PET-OMAD-S (machine-learned potential) run on Zn2InAs2 (No. 139) finished: volume = 19.9 Å³/atom
r2SCAN with spin–orbit coupling run on CaZn3O4 (Amm2), electrons finished: highest power factor over relaxation time (300 K) = 2.1 ×10¹⁰ W/(m K² s), highest power factor over relaxation time (600 K) = 5.7 ×10¹⁰ W/(m K² s), highest power factor over relaxation time (900 K) = 10 ×10¹⁰ W/(m K² s)
GGA-PBEsol run on In5P3As2 (No. 5) finished: shear modulus (Hill average) = 29.93 GPa, Young's modulus (Hill average) = 77.39 GPa, Poisson's ratio (Hill average) = 0.293, Vickers hardness (empirical estimate) = 4.520 GPa, longitudinal speed of sound in a polycrystal = 4.463 km/s
r2SCAN with HSE06 band edges run on Ag2ScInO4 (No. 164), substitutional Mg on the Sc site (MgSc), in equilibrium with the host's decomposition products (remark: further charges may be stable) finished: formation energy with Fermi level at valence band top (charge 0) = 1.23 eV, formation energy with Fermi level at valence band top (charge -1) = 1.62 eV
r²SCAN run on Ti2ZnC (R-3m) finished: states at the Fermi level = 0.54 per eV per atom
r²SCAN run on TiMnFe2Ir2Al2 (No. 5) finished: volume = 13.4 Å³/atom
HSE run on Cs4TlI4Cl (No. 79), uniaxial strain ε = +1.6% along [100] finished: calculated band gap = 4.67 eV
r2SCAN+U run on MgCrBO4 (No. 62), T = 300 K finished: lattice thermal conductivity within one 100 nm grain (a) = 6.5 W/(m K), lattice thermal conductivity within one 100 nm grain (b) = 16 W/(m K), lattice thermal conductivity within one 100 nm grain (c) = 16 W/(m K)